r2SCAN gives the (0001) surface of SrCa$_2$Ag$_2$Al$_7$ in R$\bar{3}$m (terminated by Al over Ca) a WF of 3.77 eV.

r2SCAN+U+rVV10 predicts that Fe$_2$PtI$_8$ in C2/m has an average volume of iron atoms by Bader partitioning of 14.3 Å3, an average volume of platinum atoms by Bader partitioning of 23.2 Å3 and an average volume of iodine atoms by Bader partitioning of 46.5 Å3.

r2SCAN predicts that RuPdGaAl in Pmmm has a real dielectric function ε$_1$(633 nm) of -0.91 and a dielectric loss factor ε″ at 633 nm wavelength of 17.

r2SCAN+D3(BJ) predicts that orthorhombic SiS2 in Ibam (+1.5% uniaxial strain along [100]) has a lowest q = 0 optical phonon frequency ν$_{opt}$ (minus sign if imaginary) of 78.05 cm^-1.

r2SCAN gives Na$_4$Ag$_2$BiAs in Amm2 a mean atomic volume of 25.1 Å3/atom.

r2SCAN predicts that KNa2Sb in Fm-3m has a r2SCAN band gap without spin-orbit coupling of 1.52 eV. In experiments on it, the band gap is 1.0 eV (cubic, AlCu2Mn type, p-type).

G0W0@PBE predicts that CsTbCdSe$_3$ in Cmcm (geometry from r2SCAN plus rVV10 nonlocal correlation) (remark: 4f levels left out) has a theoretical band gap E$_g$ of 3.40 eV. Experimentally, CsTbCdSe3 (Cmcm) has a band gap of 2.67 eV (single crystal, (010) face).

r2SCAN predicts that La$_3$Ni$_2$As$_2$N$_3$ in I4/mmm has an average volume of lanthanum atoms by Bader partitioning of 20.2 Å3, an average volume of nickel atoms by Bader partitioning of 12.4 Å3, an average volume of arsenic atoms by Bader partitioning of 16.3 Å3 and an average volume of nitrogen atoms by Bader partitioning of 15.7 Å3.

r2SCAN gives WTi2Al3 in Amm2 (-2.4% uniaxial strain along [001]) a mean atomic volume of 15.6 Å3/atom.

r2SCAN+rVV10 gives CsHgNbCl$_6$ in P312 an electron band mass of 6.70 m_e.

a dielectric-dependent hybrid + spin-orbit coupling predicts that the AgTa$_{0.75}$Sb$_{0.25}$O$_3$/KTaO$_3$ heterojunction, (001) orientation, at the in-plane lattice constant of YInO$_3$ has a valence band offset of AgTa$_{0.75}$Sb$_{0.25}$O$_3$ with respect to KTaO$_3$ of 0.616 eV, a theoretical band gap E$_g$ of AgTa$_{0.75}$Sb$_{0.25}$O$_3$ of 3.237 eV and a theoretical band gap E$_g$ of KTaO$_3$ of 3.726 eV.

r2SCAN predicts that LaPt$_3$Ge in P4mm has a colour parameter L* of 78, a redness (a*) of 3, a b* of 3 and a CIELAB chroma C* of 4.